DFT-r2SCAN run on InNb4O6 in P4/mmm finished: root-mean-square Fermi speed ⟨v_F²⟩^(1/2) = 4.57 10⁵ m/s
DFT-r2SCAN run on V2SiC in P6_3/mmc, #194 finished: root-mean-square Fermi speed ⟨v_F²⟩^(1/2) = 3.30 10⁵ m/s, ωp,a = 3.56 eV, ωp,b = 3.56 eV, ħω_p,c = 3.34 eV
DFT-r2SCAN run on GaGe2 in I41/amd finished: root-mean-square Fermi speed ⟨v_F²⟩^(1/2) = 7.84 10⁵ m/s, ωp,a = 5.09 eV, ωp,b = 5.09 eV, ħω_p,c = 3.57 eV
DFT-r2SCAN run on PtSi in P213 finished: root-mean-square Fermi speed ⟨v_F²⟩^(1/2) = 2.79 10⁵ m/s, ωp,a = 1.14 eV, ωp,b = 1.14 eV, ħω_p,c = 1.14 eV
DFT-r2SCAN run on OsMoV2 in Fm-3m, #225 finished: root-mean-square Fermi speed ⟨v_F²⟩^(1/2) = 4.61 10⁵ m/s, ωp,a = 3.83 eV, ωp,b = 3.83 eV, ħω_p,c = 3.83 eV
DFT-r2SCAN run on ScMgSn in I4/mmm finished: root-mean-square Fermi speed ⟨v_F²⟩^(1/2) = 4.78 10⁵ m/s